We ran r²SCAN+U on triclinic Ni2CoMn3(PO4)6 (P1, triclinic) and found that its hole mass 9° off [1−1−1] is 1.5 m_0, its hole mass 9° off [1−11] is 3.7 m_0 and its hole mass 2° off [11−1] is 41 m_0. We ran r2SCAN meta-GGA on monoclinic Ag2ZnF6 (P21/c, monoclinic) and found that its shear elastic modulus is 13.2 GPa, its Young's modulus E is 36.1 GPa, its negative ratio of transverse to axial strain is 0.37, its mass density is 5.01 g/cm3, its bulk modulus −V(∂P/∂V) is 41.4 GPa and its universal anisotropy is 3.8. We ran r2SCAN meta-GGA on YHf2Ir3 (P4/mmm) and found that its intraband plasma frequency is 3.61 eV, its root-mean-square Fermi velocity is 3.53 ×10⁵ m/s, its ρ·λ is 15.1 ×10⁻¹⁶ Ω m², its min. plasma freq. is 2.97 eV, its ħω_p (max) is 3.89 eV and its resistivity–mean free path product along the best axis is 13.3 ×10⁻¹⁶ Ω m². When rhombohedral CuBiSe2 (R3m, rhombohedral) is calculated with PET-OMat-S (machine-learned potential) (remark: without LO-TO splitting), the highest phonon wavenumber at q = 0 (without LO–TO splitting) is 204 cm^-1. We ran Meep, on r²SCAN with the gap of HSE06 on monoclinic Cs4Mg2CdZn3Te8 (C2, monoclinic) and found that its 248 nm extinction ratio as a wire-grid polarizer is 55.6 dB and its optical transmission through the wire-grid polarizer (WGP) at 248 nm is 41 %. We ran r2SCAN meta-GGA on monoclinic Au8GaGe2 (P2/m, monoclinic) and found that its gold 5d density of states at the Fermi energy per eV per gold atom is 0.10, its gallium 4s density of states at the Fermi energy per eV per gallium atom is 0.14, its gallium 4p density of states at the Fermi energy per eV per gallium atom is 0.39, its germanium 4s density of states at the Fermi energy per eV per germanium atom is 0.091 and its germanium 4p density of states at the Fermi energy per eV per germanium atom is 0.45. We ran GGA-PBEsol on cubic Ba2TlTaO6 (Fm-3m, cubic) and found that its lowest optical-branch frequency at the BZ center (negative for an imaginary mode) is -111.7 cm^-1, its mean electronic dielectric constant ε∞ is 5.307, its long-wavelength index of refraction (isotropic average) is 2.304 and its Δn (ne − no) is 0.000. When Rb2KAg3As2 (R-3m) is calculated with r²SCAN+rVV10, the electron band mass is 0.34 m_0. When orthorhombic Pd6Cu5Te (Immm, orthorhombic) is calculated with r2SCAN meta-GGA, the maximum ρλ over the transport axes is 21.7 ×10⁻¹⁶ Ω m². When Mg on Sc's site in KSc2F7 (Cmmm) is calculated with r²SCAN with HSE06 band edges (remark: further charges may be stable), the full width at half maximum of the emission band at 300 K for electron capture at charge 0 is 1.04 eV. We ran r2SCAN meta-GGA on Ba4Ti2IrO10 (Cmce) and found that its number of electrons in occupied 5p states per Ba atom is 5.9, its Ba 5p-band center vs. VBM (occupied states) is -12.07 eV, its number of electrons in occupied 3d states per Ti atom is 2.0, its Ti 3d-band center vs. VBM (occupied states) is -4.17 eV, its number of electrons in occupied 5d states per Ir atom is 6.7 and its Ir 5d-band center vs. VBM (occupied states) is -3.72 eV. We ran r2SCAN meta-GGA on tetragonal Sc5NiGa4 (P4/mmm, tetragonal) and found that its real part of the dielectric function at 633 nm is 0.30 and its imaginary relative permittivity (2nk) at 633 nm is 22. We ran r2SCAN meta-GGA on ZrF4 (P-1) (at 300 K) and found that its phonon thermal conductivity is 2.9 W/m·K, its isotopically pure lattice thermal conductivity is 2.9 W/m·K, its lattice contribution to the thermal conductivity with 100 nm grains is 2.5 W/m·K, its lattice thermal diffusivity αL is 1.1 mm²/s, its isochoric heat capacity per unit volume is 2.74 MJ/(m³ K) and its heat-capacity-weighted phonon–phonon linewidth in per cent of frequency is 5.2. We ran r²SCAN+rVV10 on triclinic C9H11Cd2NO13 (P-1, triclinic) and found that its DOS effective mass md* of the conduction band is 9.8 m_0, its electron effective density of states (Nc) at 300 K is 7.7e+20 per cm³, its gap to the next-higher conduction band is 0.24 eV, its hole mass is 5.5 m_0, its hole density-of-states effective mass is 5.4 m_0 and its Nv at 300 K is 3.2e+20 per cm³. We ran r2SCAN meta-GGA on the (102) surface plane of tetragonal In2GeSe (I-42d, tetragonal) and found that its surface energy σ is 0.5 J/m². When monoclinic ordered GeTe0.75Se0.25 (P2/c, monoclinic) is calculated with r²SCAN+rVV10, the mass density is 6.04 g/cm3, the decomposition energy ΔEd (compound minus competing phases) is 60 meV per atom and the cohesive energy Ec is 3.36 eV atom⁻¹. When cubic Y2AuMg (Fm-3m, cubic) is calculated with PET-MAD-S 1.6 (machine-learned potential), the bulk modulus B0 is 59 GPa. When rhombohedral ordered In0.5Al0.5Sb (R3m, rhombohedral) is calculated with HSE06+SOC, the Sa (undoped, 600 K) is -256 μV/K, the Sa (undoped, 900 K) is -199 μV/K, the intrinsic Scc(600 K) is -611 μV/K and the intrinsic Scc(900 K) is -393 μV/K. When YLuN2 (P-3m1) (+1.2% biaxial strain in the (0001) plane) is calculated with GGA-PBEsol, the calculated band gap is 0.0 eV. When chalcopyrite ZnGeN2 (temperature: 300, grain: 20) is calculated with Boltzmann equation in r²SCAN, the average lattice thermal conductivity at 300 K from the Boltzmann transport equation with r2SCAN is 64.12 W/m·K, the r2SCAN BTE phonon thermal conductivity κph in the direction of poorest heat conduction at 300 K is 61.57 W/m·K, the ratio of κL in the most conductive direction to that in the least conductive at 300 K (Boltzmann transport, r²SCAN) is 1.12, the mean relative phonon linewidth at 300 K (BTE, r2SCAN) is 0.65 %, the coherence fraction κC/(κP + κC) at 300 K from r2SCAN BTE calculations is 0.51 % and the mean phonon thermal conductivity κph at 300 K and 20 nm grain size calculated with the r2SCAN functional is 8.2 W/m·K. We ran r²SCAN+DMFT at 600 K with a fixed double counting, paramagnetic, with an assumed rate for phonons on CrB2 (R-3m) (double counting: fixed, bands: r2scan, kelvin: 600) (remark: with mostly assumed scattering) and found that its DMFT resistivity at 600 K is 36 uOhm cm and its DMFT Seebeck coefficient at 600 K is -6.9 μV/K. We ran MS0 on orthorhombic CaZrO3 and found that its optical transition energy (median) is 8.775 eV. When tetragonal ordered Mg0.125Zn0.875Te (I-42m, tetragonal) is calculated with vdW-DF, the electron band mass is 0.10 m_0. When P21/m TaS3(10-1) on P63mc CdS(11-20) is calculated with r²SCAN+rVV10 with HSE06 band edges (remark: this method failed a lab check: a barrier's change between two metals on one substrate), the n-SBH is 0.62 eV and the p-SBH is 1.57 eV. We ran revTPSS on CsCl-type CsAu (Pm-3m) and found that its E_f is -0.1 eV atom⁻¹. When Sc3Ag4Ga2 (C2/m) is calculated with r2SCAN meta-GGA, the minimum Ag–Ga interatomic distance is 2.57 Å, the minimum Sc–Ag interatomic distance is 3.00 Å and the minimum Sc–Ga interatomic distance is 3.02 Å. We ran HSE06 hybrid DFT on rhombohedral PbGeSi8 (R3m, rhombohedral) and found that its DOS within ~0.2 eV of EF is 0.067 states/eV per atom. When hexagonal YPd3Al2 (P63/mmc, hexagonal) is calculated with r2SCAN meta-GGA, the E_f is -1.0 eV atom⁻¹. We ran r2SCAN meta-GGA on tetragonal BaNb5O8 (P4/m, tetragonal) and found that its mass density is 6.71 g/cm3, its decomposition energy ΔEd (compound minus competing phases) is -3 meV per atom, its cohesive energy Ec is 6.79 eV atom⁻¹ and its N(EF) is 0.13 per eV per atom. We ran HSE06 hybrid DFT on orthorhombic ZrAl (Pnma, orthorhombic) and found that its DOS within ~0.2 eV of EF is 0.325 states/eV per atom. We ran r2SCAN meta-GGA on rhombohedral Sc6VO12 (R-3, rhombohedral) and found that its μ_0M_s is 0.055 T and its spin polarisation at the Fermi level is -91 %. When 6H-ZnS (pressure: 1.5 GPa) is calculated with GGA-PBEsol, the lowest optical-branch frequency at the BZ center (negative for an imaginary mode) is 41.53 cm^-1, the mean electronic dielectric constant ε∞ is 6.075, the long-wavelength index of refraction (isotropic average) is 2.465 and the Δn (ne − no) is 0.010. In experiments on ZnS (ZnS type) at ambient pressure, the electronic permittivity is 5.07. In experiments on ZnS (wurtzite, P63mc) at ambient pressure, the size of the birefringence is 0.004 (single crystal, at 1400 nm). In experiments on ZnS (β, F-43m) at ambient pressure, the refractive index is 2.4.